BaHfZnAs3 (space group P21/m) by r2SCAN+rVV10 => interband ε_2 at 0.5 eV 27, interband ε_2 at 0.75 eV 18, interband ε_2 at 1 eV 14, interband ε_2 at 1.25 eV 8.1, interband ε_2 at 1.5 eV 7.8, interband ε_2 at 2 eV 9.6
Y2Mg2Ru (space group I4/mmm) by r2SCAN => interband ε_2 at 3 eV 9.4, interband ε_2 at 5 eV 6.0
TaCo2Ru (space group P4/mmm) by r2SCAN => interband ε_2 at 3 eV 25, interband ε_2 at 5 eV 11
Ta2OsB2 (space group P4/mnc) by r2SCAN => interband ε_2 at 0.5 eV 78, interband ε_2 at 0.75 eV 51, interband ε_2 at 1 eV 39, interband ε_2 at 1.25 eV 28, interband ε_2 at 1.5 eV 28, interband ε_2 at 2 eV 20
Nb14MoIr (space group P4/mmm) by r2SCAN => interband ε_2 at 3 eV 18, interband ε_2 at 5 eV 18
La2ScPt3Al4 (space group P-4m2) by r2SCAN => interband ε_2 at 3 eV 9.5, interband ε_2 at 5 eV 6.4
Y2PdGa6 (space group Fm-3m) by r2SCAN => interband ε_2 at 0.5 eV 43, interband ε_2 at 0.75 eV 29, interband ε_2 at 1 eV 27, interband ε_2 at 1.25 eV 30, interband ε_2 at 1.5 eV 32, interband ε_2 at 2 eV 33
V4SnC2As (space group P-6m2) by r2SCAN => interband ε_2 at 0.5 eV 70, interband ε_2 at 0.75 eV 52, interband ε_2 at 1 eV 40, interband ε_2 at 1.25 eV 33, interband ε_2 at 1.5 eV 30, interband ε_2 at 2 eV 17
Hf3GeP2 (space group Immm) by r2SCAN => interband ε_2 at 0.5 eV 43, interband ε_2 at 0.75 eV 27, interband ε_2 at 1 eV 15, interband ε_2 at 1.25 eV 13, interband ε_2 at 1.5 eV 11, interband ε_2 at 2 eV 12
Ni4Pt4Cu (space group I4/mmm) by r2SCAN => interband ε_2 at 3 eV 12, interband ε_2 at 5 eV 5.1
IrPtAg (space group P4/nmm) by r2SCAN => interband ε_2 at 3 eV 12, interband ε_2 at 5 eV 5.0
La5RuSn2 (space group Pbam) by r2SCAN => interband ε_2 at 3 eV 14, interband ε_2 at 5 eV 8.4
Rh2PdPt3 (space group P4/mmm) by r2SCAN => interband ε_2 at 3 eV 12, interband ε_2 at 5 eV 4.3
YPdAuIn (space group F-43m) by r2SCAN => interband ε_2 at 3 eV 6.6, interband ε_2 at 5 eV 8.6
TiNi2Au (space group Pmmn) by r2SCAN => interband ε_2 at 3 eV 24, interband ε_2 at 5 eV 5.2
Fe4Co (space group I4/m) by r2SCAN => interband ε_2 at 0.5 eV 24, interband ε_2 at 0.75 eV 20, interband ε_2 at 1 eV 23, interband ε_2 at 1.25 eV 23, interband ε_2 at 1.5 eV 21, interband ε_2 at 2 eV 18